r²SCAN+U predicts that Ca2Co3O8 in P-1 has a C11 of 272 GPa, a C12 of 108 GPa, a C13 of 98.2 GPa, a C22 of 257 GPa, a C23 of 85.7 GPa and a C33 of 231 GPa.